Calculated properties

At the r²SCAN+U level, CaZnCo$_2$F$_8$ (space group Cmmm) shows a C$_V$ at 50 K of 50 J/(mol K), a C$_V$ at 100 K of 130 J/(mol K), a C$_V$ at 200 K of 222 J/(mol K), a C$_V$ at 298 K of 258 J/(mol K), a C$_V$ at 600 K of 288 J/(mol K) and a C$_V$ at 1000 K of 295 J/(mol K). At the DFT (r2SCAN) level, MgAs2 (space group I4122) shows a C$_V$ at 50 K of 20.7 J/(mol K), a C$_V$ at 100 K of 44.4 J/(mol K), a C$_V$ at 200 K of 63.9 J/(mol K), a C$_V$ at 298 K of 69.6 J/(mol K), a C$_V$ at 600 K of 73.5 J/(mol K) and a C$_V$ at 1000 K of 74.4 J/(mol K). At the r²SCAN+U level, Sc$_2$VO$_5$ (space group P1) shows a C$_V$ at 50 K of 12.8 J/(mol K), a C$_V$ at 100 K of 49.6 J/(mol K), a C$_V$ at 200 K of 113.6 J/(mol K), a C$_V$ at 298 K of 148.0 J/(mol K), a C$_V$ at 600 K of 183.2 J/(mol K) and a C$_V$ at 1000 K of 193.6 J/(mol K). According to r²SCAN+rVV10, Nb$_2$NiSe$_2$S$_4$ (space group C2/m) has a C$_V$ at 50 K of 40.5 J/(mol K), a C$_V$ at 100 K of 107.1 J/(mol K), a C$_V$ at 200 K of 176.4 J/(mol K), a C$_V$ at 298 K of 199.8 J/(mol K), a C$_V$ at 600 K of 217.8 J/(mol K) and a C$_V$ at 1000 K of 222.3 J/(mol K). At the DFT (r2SCAN) level, ordered Ga$_{0.5}$Al$_{0.5}$P (space group R3m) shows a C$_V$ at 50 K of 7.2 J/(mol K), a C$_V$ at 100 K of 19.0 J/(mol K), a C$_V$ at 200 K of 35.2 J/(mol K), a C$_V$ at 298 K of 42.0 J/(mol K), a C$_V$ at 600 K of 47.8 J/(mol K) and a C$_V$ at 1000 K of 49.0 J/(mol K). At the r²SCAN+rVV10 level, ZnGaAlTe$_4$ (space group I-4) shows a C$_V$ at 50 K of 72.1 J/(mol K), a C$_V$ at 100 K of 122.5 J/(mol K), a C$_V$ at 200 K of 156.1 J/(mol K), a C$_V$ at 298 K of 165.9 J/(mol K), a C$_V$ at 600 K of 172.2 J/(mol K) and a C$_V$ at 1000 K of 173.6 J/(mol K). According to r²SCAN+rVV10, RbPrTe$_4$ (space group P4/nbm) has a C$_V$ at 50 K of 88.2 J/(mol K), a C$_V$ at 100 K of 127.2 J/(mol K), a C$_V$ at 200 K of 143.4 J/(mol K), a C$_V$ at 298 K of 147.0 J/(mol K), a C$_V$ at 600 K of 148.8 J/(mol K) and a C$_V$ at 1000 K of 149.4 J/(mol K). At the DFT (r2SCAN) level, Zr$_5$Sn$_4$ (space group P6$_3$/mcm) shows a C$_V$ at 50 K of 73.8 J/(mol K), a C$_V$ at 100 K of 157.5 J/(mol K), a C$_V$ at 200 K of 203.4 J/(mol K), a C$_V$ at 298 K of 215.1 J/(mol K), a C$_V$ at 600 K of 222.3 J/(mol K) and a C$_V$ at 1000 K of 223.2 J/(mol K).